Simulation summary

HSE06+D3(BJ) run on In8 S1 Se7 [P3m1] finished: theoretical widest gap near the Fermi level = 1.179 eV, theoretical gap between filled and empty levels = 1.179 eV
r2SCAN+rVV10 run on K3 Nd3 P4 S16 [C2/c] (remark: 4f levels left out) finished: energy above hull = 0.0 meV/atom, density = 2.85 g/cm³
r2SCAN run on Al2 Co5 V1 [R-3m] (remark: doubtful) finished: density of states within about 0.2 eV of the Fermi level = 0.663 states/eV per atom, spin polarisation near the Fermi level = -8.27 %, largest spin moment on one atom = 2.091 μB
r2SCAN run on CmIrO4 [P2_1/c], 193Ir Mössbauer spectrum finished: isomer shift against Ir metal (Ir) = -0.45 mm/s
PBEsol with spin–orbit coupling run on B1 Sc3 Tl1 [Pm-3m] finished: superconducting gap = 1.0 meV, gap spread = 34 %, London penetration depth = 110 nm, coherence length = 24 nm, Sommerfeld coefficient with phonon enhancement = 24 mJ/(K² mol of formula units), states of both spins at Fermi level = 1.18 per eV per atom
DD-RSH-CAM run on In2 O4 Sr1 [Pnma], H_i finished: transition level above valence band (+1/0) = 4.57 eV, transition level below conduction band (+1/0) = 0.02 eV
r2SCAN+rVV10 run on Li1 Po2 Sc1 [P-3m1] finished: nearest neighbours (Sc–Po) = 3.02 Å, nearest neighbours (Li–Po) = 3.03 Å
r2SCAN run on Na/InGaAs2 (110) stack finished: interface energy = -0.719 J/m²
r2SCAN+rVV10 run on Ag1 Cs1 S2 Se1 Zr1 [P2_1/m] finished: mean electron effective mass = 0.96 electron masses
r2SCAN+U run on GdMn2O5 [Pbam] (remark: without LO-TO splitting) finished: highest zone-center phonon frequency = 690 cm⁻¹
r2SCAN run on Sr2Zn3Ge [Pmm2] finished: bulk modulus = 45 GPa
r2SCAN with spin–orbit coupling run on As2 Mg2 Sr1 [P-3m1] finished: undoped Seebeck coefficient with scattering by density of states (900 K) = -220 μV/K
BEEF-vdW run on (10-11)-oriented Ir1 Ru4 surface [R-3m], 4.6 Å thick film finished: density of states within about 0.2 eV of the Fermi level = 1.319 states/eV per atom
r2SCAN+U run on BaCu2O4 [I41/a] finished: net magnetic moment = 0.00 μB per atom
r2SCAN run on Pd1 Si3 Y1 [P2/m] finished: mean Bader charge (Y) = 1.71 e, mean Bader charge (Pd) = -1.35 e, mean Bader charge (Si) = -0.12 e
r2SCAN run on Ge1 Mn2 Ti1 [Fm-3m] finished: volume = 14.0 Å³ per atom